First-principles data

Cs2MnF6 (space group P-3m1), +2% biaxial strain in the (0001) plane / PET-OMat-S (machine-learned potential) / energy relative to the unstrained cell: 2.029 meV/atom / mean in-plane stress, positive in tension: 0.865 GPa
Ru3Ni3Ge2Si (space group P-62m, No. 189) / DFT-r2SCAN / density: 9.696 g/cm³ / mean distance to the nearest neighbour: 2.340 Å / lattice constant a: 5.873 Å / lattice constant c: 3.741 Å / mean distance from the Ru site to its 11 nearest neighbours: 2.687 Å
CuGaAl4 (space group C2/m) / DFT-r2SCAN / plasma frequency: 9.40 eV / rms Fermi velocity: 12.5 ×10⁵ m/s / resistivity times mean free path: 7.39 ×10⁻¹⁶ Ω m² / lowest plasma frequency: 8.81 eV / highest plasma frequency: 10.01 eV / resistivity times mean free path along best axis: 6.62 ×10⁻¹⁶ Ω m²
Ce2SnBr8 (space group C2/m) / r2SCAN+rVV10 shifted to the HSE06 gap / onset of direct absorption at 1 per μm: 3.90 eV / calculated onset above band gap: 0.74 eV / onset of direct absorption at 10 per μm: 4.00 eV / direct absorption at 589 nm: 0.00 per μm / efficiency of an ideal solar cell 0.5 μm thick by direct absorption: 0.4 %
Sr2Pd4Zn3Al (space group P-4m2, No. 115) / DFT-r2SCAN / resistivity times mean free path along worst axis: 23.3 ×10⁻¹⁶ Ω m²
BiMg2RhO6 (space group R3) / DFT-r2SCAN / electrons per atom (filled shells, O 2p): 5.1 / band centre from the valence band top (filled shells, O 2p): -3.53 eV
InAl2Sb3 (space group Imm2, No. 44) / DFT (LDA) / bulk modulus: 53 GPa
Ni8RhS8 (space group Fm-3m, No. 225) / DFT-r2SCAN / states at the Fermi level: 0.74 per eV per atom